Calculated properties

With r²SCAN+rVV10, we obtain for KBF₄ [F-43m] a unit cell volume (24 atoms) of 357.8 Å³.
With r2SCAN, we obtain for AgYS₂ [I4₁md] a unit cell volume (Z = 4) of 351.8 Å³.
With HSE06, we obtain for Zr₄V₄SiGe₃ [Pm] a unit cell volume of 198.5 Å³ and a number of formula units Z of 1.
With PBEsol, we obtain for Re₄CN [P-6m2] a unit cell volume (6 atoms) of 68.04 Å³ and a volume per atom of 11.34 Å³.
Calculations on Ca2Zn3InGa4 [P-4m2] with r2SCAN yield a unit cell volume (Z = 1) of 197.5 Å³.
With MS-PBEl, we obtain for GaInCr₂O₈ [P-3m1] a unit cell volume of 191.5 Å³, a number of formula units Z of 1 and a volume per atom of 15.96 Å³.
Calculations on AlBNP [P-6m2] with PET-OMAD-S+D3(BJ) (machine-learned potential) (remark: doubtful: it relaxed to a cell whose proportions differ from the given one's by over 8%) yield a unit cell volume (4 atoms) of 57.76 Å³.
With PET-OMat-S (machine-learned potential), we obtain for Li2CoCl4 [Cmmm] a unit cell volume (Z = 2) of 271.6 Å³ and a volume per atom of 19.40 Å³.
Calculations on HfGeSi₂O₈ [C2/m] with PET-MAD-S 1.6 (machine-learned potential) yield a unit cell volume (24 atoms) of 223.1 Å³ and a volume per atom of 9.296 Å³.
Calculations on HfZrTiSiO₈ [P2] with PBEsol yield a unit cell volume (Z = 1) of 143.3 Å³ and a volume per atom of 11.95 Å³.
With PBEsol, we obtain for InAlNSb [P3m1] a unit cell volume (4 atoms) of 85.44 Å³.
With MACE-MPA-0 (machine-learned potential), we obtain for Sc₃CoAl₃SiGe [P-6] a unit cell volume of 149.4 Å³, a number of atoms in the cell of 9 and a volume per atom of 16.60 Å³.
Calculations on Ge₄Se₃Te [Cmmm] with r2SCAN yield a unit cell volume of 372.5 Å³, a number of atoms in the cell of 16 and a volume per atom of 23.28 Å³.
Calculations on PO2 [R3] with r²SCAN+D4 yield a unit cell volume (hexagonal axes, 72 atoms) of 1014 Å³ and a volume per atom of 14.09 Å³.
Calculations on LaYCu₂Si₂ [P-3m1] with r2SCAN yield a unit cell volume of 119.8 Å³ and a number of formula units Z of 1.
Calculations on CsLaF₄ [P4mm] with r²SCAN+rVV10 yield a unit cell volume of 108.5 Å³ and a number of formula units Z of 1.
Calculations on Rb₃KH₄ [Pm-3m] with PET-OMAD-S (machine-learned potential) yield a unit cell volume of 202.9 Å³ and a number of atoms in the cell of 8.
With MACE-MPA-0 (machine-learned potential), we obtain for wolframite InTaO₄ a unit cell volume (12 atoms) of 150.5 Å³.
Calculations on LiTl2TiCl6 [P-3m1] with PBEsol yield a unit cell volume (Z = 1) of 244.0 Å³.
With r²SCAN-L, we obtain for Be₄Te₃O [P-43m] a unit cell volume (8 atoms) of 141.8 Å³.
With rVV10, we obtain for Nb₃Co₃GeSi₂ [P-6] a unit cell volume of 125.7 Å³, a number of formula units Z of 1 and a volume per atom of 13.96 Å³.
Calculations on RuCoNi [I4mm] with PBEsol yield a unit cell volume (6 atoms) of 68.16 Å³ and a volume per atom of 11.36 Å³.
With r²SCAN-L, we obtain for L12 TiPt3 [Pm-3m] a unit cell volume (Z = 1) of 61.52 Å³.
Calculations on Li₃Pm₂DyS₆ [C2/m] with r2SCAN yield a unit cell volume (24 atoms) of 512.4 Å³ and a volume per atom of 21.35 Å³.
Calculations on Re₃Al₂Si₄ [C2] with r2SCAN yield a unit cell volume (Z = 2) of 239.2 Å³.
With r2SCAN, we obtain for V3MoRu [C2/m] a unit cell volume (Z = 4) of 273.0 Å³.
Calculations on Rh₂CuSi [P4/mmm] with r2SCAN yield a unit cell volume of 50.41 Å³ and a number of atoms in the cell of 4.
With LDA, we obtain for CuAgZnSiSe₄ [I-4] a unit cell volume of 352.3 Å³ and a number of atoms in the cell of 16.
Calculations on LiNb₃Cl₈ [Cmce] with r2SCAN yield a unit cell volume (Z = 8) of 2314 Å³.
With PET-OMat-S (machine-learned potential), we obtain for Hg₂Ge₂SeS [Pmm2] (remark: doubtful: it relaxed to a cell whose proportions differ from the given one's by over 8%) a unit cell volume of 169.4 Å³ and a number of formula units Z of 1.
Calculations on Cu₂F₃ [Imm2] with r2SCAN yield a unit cell volume of 123.5 Å³, a number of formula units Z of 2 and a volume per atom of 12.35 Å³.
Calculations on BiTa2O6F [Imma] with r2SCAN yield a unit cell volume of 572.0 Å³ and a number of formula units Z of 4.